First-principles data

Calculations on NbV2O7 (niobium vanadium oxide) (Pa-3) with HSE06 yield a maximum absolute site-projected moment within V spheres of 0.37 Bohr magnetons.